glassy Ga40O60 (at.%), Cu in an interstitial position by HSE06 (remark: this method failed its lab check; a learned potential made the glass) → standard deviation over sites of the transition level above valence band (+2/+1) 0.39 eV
C10H8ClN3O4 in P-1 by r²SCAN+rVV10 → energy above hull 403 meV/atom, cohesive energy 4.92 eV/atom, density 1.69 g/cm³
In2EuP2(10-10) in P63/mmc, In (out of InP) termination above P (out of InP) and Eu by r²SCAN+rVV10 → moment within spheres of topmost atoms (Eu) 6.75 μB
Ca3Si2P4 in P21/c, mobile holes (h⁺) by r²SCAN with spin–orbit coupling (remark: The undoped crystal's own electrons and holes change the coefficient by 10 μV/K or more up to 10¹⁸ per cm³ at 900 K, and the second set's often at heavier doping and lower temperature too. Those values hang on the gap, and on giving electrons and holes the same relaxation time. r2SCAN usually makes a gap too narrow. HSE06 gives these bands a gap of 1.52 eV) → highest power factor over relaxation time (300 K) 3.6 ×10¹⁰ W/(m K² s), highest power factor over relaxation time (600 K) 8.3 ×10¹⁰ W/(m K² s), highest power factor over relaxation time (900 K) 14 ×10¹⁰ W/(m K² s)
Mg2Ba2As2O in C2/m by r²SCAN with spin–orbit coupling → undoped carriers of each sign (900 K) 8e+15 per cm³
Ni4CaO8 in R-3m by r²SCAN+U → Neel temperature 2.7 K, mean field temperature 6.6 K, Curie Weiss temperature -14 K
SrSbO2Cl in Cmcm by rev-vdW-DF2 → magnetic moment 0.00 μB per atom
Ti3MgS6 in P-3m1 by r²SCAN+rVV10 → field gradient Vzz (Mg) -0.54 ×10²¹ V/m², field gradient's asymmetry (Mg) 0.00, quadrupole coupling size (Mg) 2.61 MHz, highest NQR line (Mg) 0.784 MHz
AlZn2O2N in Cmc21, electrons as charge carriers by r²SCAN with spin–orbit coupling → highest power factor over relaxation time (300 K) 2.1 ×10¹⁰ W/(m K² s), highest power factor over relaxation time (600 K) 5.9 ×10¹⁰ W/(m K² s), highest power factor over relaxation time (900 K) 11 ×10¹⁰ W/(m K² s)
Tl2Ga2Se3S in C2/c by r²SCAN → formation energy -0.72 eV per atom
iridium(111)/baddeleyite-structured hafnium oxide (001) by r²SCAN+rVV10 (remark: this method failed a lab check: a work of adhesion's change between two substrates) → work of separation 1.48 J/m², work of adhesion (at most twice the metal's surface energy) 1.48 J/m², contact angle 119 degrees
TlIn2AcBr6 in R3 by r²SCAN+rVV10 → electron effective mass 1.50 electron masses